PBEsol run on rhombohedral CdZnSeTe (R3m) finished: unit cell volume (hexagonal axes) = 336.3 Å³, number of formula units Z = 3
r²SCAN+U+rVV10 run on Co3Sb4O6F6 (R3) finished: volume of the conventional unit cell (hexagonal axes, Z = 3) = 805.4 Å³
rVV10 run on BiSc3Se6 (Pm) finished: conventional cell volume = 260.5 Å³, number of formula units Z = 1, volume per atom = 26.05 Å³
r²SCAN+rVV10 run on monoclinic Ru2TeSe3 (Pm) finished: cell volume = 126.2 Å³, number of formula units Z = 1, volume per atom = 21.03 Å³
r²SCAN+rVV10 run on KSn3OsF3 (Pm-3m) finished: unit cell volume (8 atoms) = 142.1 Å³
PET-OMAD-S (machine-learned potential) run on orthorhombic Zr2PtPdAlGa (Amm2) finished: cell volume (Z = 2) = 200.8 Å³
r2SCAN run on Ba3Mn2As2Te2 (I4/mmm) finished: cell volume V = 537.7 Å³, number of atoms in the cell = 18, volume per atom = 29.87 Å³
MACE-MPA-0 (machine-learned potential) run on Ba3GeO (Imma) finished: unit cell volume = 636.5 Å³, number of atoms in the cell = 20, volume per atom = 31.83 Å³
rVV10 run on monoclinic Hf2PtSe4Te2 (Cm) finished: cell volume V (18 atoms) = 476.0 Å³
HSE06 run on monoclinic NaCuVF7 (C2/c) finished: cell volume = 582.4 Å³, number of formula units Z = 4, volume per atom = 14.56 Å³
PBEsol run on antiperovskite Cr3GaN finished: unit cell volume (5 atoms) = 53.90 Å³
r²SCAN+rVV10 run on Hg4O (Pmma) finished: unit cell volume (Z = 2) = 233.1 Å³